| Compound | Space group | Method | Remark | Result |
|---|---|---|---|---|
| Ti2N | R-3m | PBEsol | - | unit-cell volume (hexagonal axes, 9 atoms) 109.7 Å³ |
| Ga2Al2NP3 | Pm | PET-OMAD-S (machine-learned potential) | - | volume of the conventional unit cell 142.2 Å³; number of atoms in the cell 8; volume per atom 17.77 Å³ |
| HfZr2TiO8 | Cmm2 | PBEsol | - | unit cell volume 288.5 Å³; number of atoms in the cell 24 |
| Cu3FeCmTi3O12 | R-3, #148 | r²SCAN+U | - | unit cell volume (hexagonal axes) 618.0 Å³; number of atoms in the cell 60; volume per atom 10.30 Å³ |
| HgSnBi2 | I-42d, #122 | PBEsol | - | conventional cell volume 604.0 Å³; number of atoms in the cell 16 |
| SnVO3F | Pnma, #62 | r²SCAN+rVV10 | - | unit cell volume (Z = 4) 352.3 Å³; volume per atom 14.68 Å³ |
| Cs4Al3Ti4BO16 | I-42m, #121 | r2SCAN | - | unit cell volume 1040 Å³; number of atoms in the cell 56 |
| cubic potassium zinc trifluoride | - | r²SCAN+D3 | - | unit cell volume (Z = 1) 65.50 Å³ |
| Hf3O3N2 | Cmcm, #63 | r2SCAN | - | cell volume (Z = 4) 446.4 Å³ |
| In3PtSn8 | Pm-3m, #221 | r2SCAN | - | volume of the conventional unit cell (12 atoms) 342.2 Å³ |
| InSiO3 | P-31m, #162 | r2SCAN | - | cell volume 133.4 Å³; number of atoms in the cell 10 |
| LiLaPu2N4 | Cmcm, #63 | r2SCAN | - | conventional cell volume 455.0 Å³; number of atoms in the cell 32 |
| AuAgSn | P4/nmm, #129 | PBEsol | - | cell volume (6 atoms) 118.6 Å³ |
| SrYPd6 | Fm-3m, #225 | r2SCAN | - | volume of the unit cell (32 atoms) 570.2 Å³ |
| In3PSb2 | Cm, #8 | PBEsol | - | unit-cell volume 751.8 Å³; number of atoms in the cell 24; volume per atom 31.32 Å³ |
| GaAlAs2 | P3m1 | r²SCAN+D3(BJ) | - | volume of the conventional unit cell (4 atoms) 90.10 Å³ |
| Cu4Si2SeS5 | Cm, #8 | PBEsol | - | volume of the conventional unit cell 425.8 Å³; number of formula units Z 2; volume per atom 17.74 Å³ |
| Sc3Co2NiSn3 | P-62m | r2SCAN | - | cell volume 157.4 Å³; number of formula units Z 1 |
| WS3 | P6/mmm | PET-MAD-S 1.6 (machine-learned potential) | - | cell volume V 325.1 Å³; number of formula units Z 3 |
| Ca3Al3Sn2VO14 | P321, #150 | optPBE-vdW | - | unit-cell volume 294.6 Å³; number of atoms in the cell 23 |
| MgNi4P2 | P42/mnm | r2SCAN | - | conventional cell volume (Z = 2) 168.4 Å³; volume per atom 12.03 Å³ |
| HfZr2Ni | P4/mmm | PBEsol | - | unit cell volume 74.84 Å³; number of formula units Z 1; volume per atom 18.71 Å³ |
| Cs2HfBr5I | I4mm | PBEsol | - | cell volume V (18 atoms) 655.3 Å³ |
| Ba16Ag8Sc7GaO32 | I4/mmm, #139 | r2SCAN | - | unit cell volume 2262 Å³; number of atoms in the cell 128 |
| silicon(IV) oxide (SiO2) | I-42d, #122 | r²SCAN+D3(BJ)-ATM | - | cell volume V 174.5 Å³; number of atoms in the cell 12 |
| Sr3Mn2Cu2Sb4 | P-3m1 | r²SCAN+rVV10 | - | cell volume V 292.4 Å³; number of formula units Z 1 |
| Li4CrF7 | F-43m, #216 | r²SCAN+U | - | unit cell volume 557.8 Å³; number of formula units Z 4 |
| Ge2Bi2S5 | Cm, #8 | PET-OMat-S (machine-learned potential) | - | unit cell volume 465.6 Å³; number of atoms in the cell 18 |
| Li7Nb12S24 | P-1, #2 | r2SCAN | - | unit cell volume (Z = 1) 765.4 Å³; volume per atom 17.80 Å³ |
| t-zirconium oxide | - | rigid-ion Morse (force field) | doubtful | cell volume V (Z = 2) 66.04 Å³ |
| LaYMn2Co2P4 | C222, #21 | MACE-MPA-0 (machine-learned potential) | - | unit cell volume 295.5 Å³; number of formula units Z 2; volume per atom 14.77 Å³ |
| CdSiAsP | I212121, #24 | r²SCAN+rVV10 | - | unit cell volume (Z = 4) 356.5 Å³; volume per atom 22.28 Å³ |